Computed values

Crystal; Symmetry; Functional; Result
GaAl3PN2As; Pm; DFT-PBEsol; "unit cell volume 122.6 Å³; number of formula units Z 1"
Ir7Sn; Fm-3m; SOGGA; "unit cell volume 463.9 Å³; number of atoms in the cell 32"
Zn16Si8O31Te; P1; r2SCANh; "unit cell volume 652.4 Å³; number of atoms in the cell 56; volume per atom 11.65 Å³"
Cu3OCl2; C2/c; r2SCAN+U; "unit cell volume (24 atoms) 376.6 Å³; volume per atom 15.69 Å³"
KCu4P3; R-3m; DFT-HSE06; "unit cell volume (hexagonal axes, 24 atoms) 423.0 Å³; volume per atom 17.62 Å³"
PdSi2; I4/mcm; DFT-r2SCAN; "unit cell volume 178.8 Å³; number of atoms in the cell 12; volume per atom 14.90 Å³"
Sc4Ni2RhGa; R-3m; DFT-r2SCAN; unit cell volume (hexagonal axes, 24 atoms) 400.6 Å³
Zn2PSb2As; Cc; DFT-r2SCAN; "unit cell volume (24 atoms) 607.9 Å³; volume per atom 25.33 Å³"